DFT-r2SCAN gives N₆ScZr₅ [C2/m, #12] a spectral reflectance R(λ) at 450 nm of 72 %, a spectral reflectance R(λ) at 550 nm of 92 %, a spectral reflectance R(λ) at 633 nm of 94 % and a spectral reflectance R(λ) at 650 nm of 94 %. DFT-HSE06 predicts that LaCeAsO2 [I4mm] has a theoretical Eg (direct) of 0.54 eV, a theoretical Eg^SOC of 0.32 eV and a theoretical minimum direct band gap with spin-orbit coupling of 0.34 eV. DFT-r2SCAN predicts that InNi₂Sm₂ [Cmmm, #65] has a resistivity–mean free path product along the worst axis of 29.5 ×10⁻¹⁶ Ω m². DFT-r2SCAN gives Ga₂RuZr [P2₁/m, #11] an interband ε2 at 3 eV of 17 and an interband ε2 at 5 eV of 9.9.